[DFT-r2SCAN] Ba3LuRu2O9 in P63/mmc: electron eff. mass (ab plane) = 6.9 m0
[r2SCAN+rVV10] monoclinic TlSr₂LaS₄ in P2/m: m_e* along [101] = 0.40 m0, effective mass of electrons along the crystallographic b axis = 0.41 m0, m_e* along [101̄] = 5.5 m0